Calculated properties

With r2SCAN+rVV10, we obtain for 1L SnS2 on an In(101) electrode a unrelaxed work of separation of 0.580 J/m², a spacing of 2.74 Å, a work function of the contact of 3.94 eV and a change of vacuum level on adding the sheet of 1.15 eV.
Calculations on 1L PtTe2 on a NiAl(110) electrode with r2SCAN+rVV10 yield a unrelaxed work of separation of 1.08 J/m², a spacing of 2.55 Å, a work function of the contact of 4.91 eV and a change of vacuum level on adding the sheet of -0.308 eV.
With r2SCAN+rVV10, we obtain for 1L MoSi2N4 on a Ru(10-10) electrode a unrelaxed work of separation of 0.568 J/m², a spacing of 2.73 Å, a work function of the contact of 4.88 eV and a change of vacuum level on adding the sheet of -1.23 eV.
With r2SCAN+rVV10, we obtain for 1L ZrSe3 on a Bi(0001) electrode (remark: the sheet didn't stay whole) a unrelaxed work of separation of 0.562 J/m², a spacing of 2.87 Å, a work function of the contact of 4.21 eV and a change of vacuum level on adding the sheet of 1.24 eV.
With r2SCAN+rVV10, we obtain for monolayer HfSe2 on TaSe2 a unrelaxed work of separation of 0.262 J/m², a spacing of 3.398 Å, a work function of the contact of 5.611 eV and a change of vacuum level on adding the sheet of -0.064 eV.
With r2SCAN+rVV10, we obtain for 1L ZrS2 on an In(101) electrode a unrelaxed work of separation of 0.575 J/m², a spacing of 2.878 Å, a work function of the contact of 3.903 eV and a change of vacuum level on adding the sheet of 1.327 eV.
Calculations on 1L WS2 on a Ru(0001) electrode with r2SCAN+rVV10 yield a unrelaxed work of separation of 1.52 J/m², a spacing of 2.29 Å, a work function of the contact of 5.08 eV and a change of vacuum level on adding the sheet of -0.559 eV.
With r2SCAN+rVV10, we obtain for 1L Bi2Te3 on a TaN(110) electrode (remark: the sheet didn't stay whole) a unrelaxed work of separation of 2.69 J/m², a spacing of 2.45 Å, a work function of the contact of 4.35 eV and a change of vacuum level on adding the sheet of 0.267 eV.
With r2SCAN+rVV10, we obtain for monolayer WSe2 on Y(0001) a unrelaxed work of separation of 1.92 J/m², a spacing of 2.42 Å, a work function of the contact of 3.34 eV and a change of vacuum level on adding the sheet of 1.08 eV.
Calculations on monolayer PdSe2 on Ag(110) with r2SCAN+rVV10 (remark: the sheet didn't stay whole) yield a unrelaxed work of separation of 1.123 J/m², a spacing of 1.983 Å and a work function of the contact of 4.143 eV.
Calculations on 1L ZrSe2 on a TiS2 electrode with r2SCAN+rVV10 yield a unrelaxed work of separation of 0.254 J/m², a spacing of 3.29 Å, a work function of the contact of 6.01 eV and a change of vacuum level on adding the sheet of -0.131 eV.
With r2SCAN+rVV10, we obtain for 1L InSe on a Tl(0001) electrode a unrelaxed work of separation of 0.399 J/m², a spacing of 3.14 Å, a work function of the contact of 3.61 eV and a change of vacuum level on adding the sheet of 0.576 eV.
With r2SCAN+rVV10, we obtain for 1L MoSSe (Se side down) on an Au(111) electrode a unrelaxed work of separation of 0.620 J/m², a spacing of 2.985 Å, a work function of the contact of 5.340 eV and a change of vacuum level on adding the sheet of -0.036 eV.
Calculations on monolayer MoSe2 on Pb(100) with r2SCAN+rVV10 yield a unrelaxed work of separation of 0.375 J/m², a spacing of 3.33 Å, a work function of the contact of 3.98 eV and a change of vacuum level on adding the sheet of 0.357 eV.
With r2SCAN+rVV10, we obtain for 1L GeS on a TiC(100) electrode (remark: the sheet didn't stay whole) a unrelaxed work of separation of 1.32 J/m², a spacing of 2.44 Å, a work function of the contact of 4.68 eV and a change of vacuum level on adding the sheet of 0.556 eV.
With r2SCAN+rVV10, we obtain for 1L PtSe2 on an Y(0001) electrode a unrelaxed work of separation of 2.994 J/m², a spacing of 1.905 Å, a work function of the contact of 3.315 eV and a change of vacuum level on adding the sheet of 1.528 eV.